Calculated properties

Q: What does r2SCAN meta-GGA give for rhombohedral Sc5N4 in R-3m?
A: The Sc 3d PDOS per atom integrated over occupied states is 1.5, the Sc 3d-band center vs. EF (occupied states) is -3.46 eV, the N 2p PDOS per atom integrated over occupied states is 4.2 and the N 2p-band center vs. EF (occupied states) is -4.17 eV.

Task: estimate the DFT (PBEsol) result for rhombohedral ordered HgS0.4Se0.6 in R3m.
Answer: c44 12.72 GPa, Poisson's ratio (Hill) 0.376, longitudinal wave velocity of the polycrystalline aggregate 3.063 km/s, transverse wave speed cT in a polycrystalline solid 1.366 km/s and Debye characteristic temperature from elastic data 152.2 K

Q: What does PET-MAD-S 1.6 (machine-learned potential) give for CaPdBN in P4/nmm?
A: The volume is 13.4 A^3/atom.

Q: What does r2SCAN+rVV10 with HSE06 band edges give for the LaSeF (10-10)/orthorhombic CsPbBr3 (010) interface?
A: The hole barrier from LaSeF into CsPbBr3 is -0.890 eV and the electron barrier from CsPbBr3 into LaSeF is -0.109 eV.

Task: estimate the r2SCAN+rVV10 result for a neutral I-on-Mn antisite in cubic MnRb2I6 in Fm-3m (36-atom cell, μi = μi(pure element)) (remark: doubtful: it includes the strain energy of another functional's geometry).
Answer: E_form 2.77 eV

Q: What does r2SCAN+rVV10 with HSE06 band edges give for NbTe4 (110) on top of Nb2O5 (001) (remark: this method failed a lab check: a barrier's change between two metals on one substrate)?
A: The electron injection barrier is 0.298 eV and the hole injection barrier is 3.81 eV.

Q: What does HSE06 hybrid DFT give for Ba3Pt2ZrO9 in P63/mmc?
A: The calculated minimum vertical gap between the valence and conduction bands is 3.69 eV, the calculated electronic band gap Eg with SOC included is 3.51 eV and the calculated SOC-corrected minimum direct gap is 3.59 eV.

Task: estimate the r2SCAN+U result for triclinic CrSi4O10 in P-1.
Answer: elastic stiffness constant C45 -5.1 GPa, elastic stiffness constant C46 0.7 GPa and elastic stiffness constant C56 -5.0 GPa